Within r2SCAN, MnBeS2 in I-42d (pressurized to 3 GPa) is found to have a directionally averaged hole effective mass (harmonic mean) of 1.719 m_0, a highest spin magnetic moment among all atomic sites of 4.236 μ_B and an optical transition energy (median) of 6.795 eV. Within HISS, In2MoNaF6 in Fm-3m (remark: doubtful) is found to have a directionally averaged hole effective mass (harmonic mean) of 8.663 m_0. CdMg2Te2Se in Cmc21 was studied in r2SCAN, where its directionally averaged hole effective mass (harmonic mean) equals 0.456 m_0, its highest phonon frequency at q = 0 for the cell used in the calculation equals 273.5 cm⁻¹ and its mixing energy relative to Mg2CdTe3 and Mg2CdSe3 in the Cmc21 structure equals 17.75 meV/atom. Within r2SCAN, Zn2PtPd2O8 in C2/m (remark: doubtful) is found to have a directionally averaged hole effective mass (harmonic mean) of 2.943 m_0. Ga2In3P4Sb in Cm was studied in r2SCAN, where its directionally averaged hole effective mass (harmonic mean) equals 0.155 m_0. Within r2SCAN, PbZnS2 in I-42d is found to have a directionally averaged hole effective mass (harmonic mean) of 0.863 m_0. Within r2SCAN, RhCaTlI6 in P312 (remark: doubtful) is found to have a directionally averaged hole effective mass (harmonic mean) of 0.501 m_0. Within r2SCAN, AcY2Tl3Te6 in C2/m is found to have a directionally averaged hole effective mass (harmonic mean) of 0.246 m_0 and a mixing energy relative to AcTlTe2 and YTlTe2 in the R-3m structure of 9.552 meV/atom.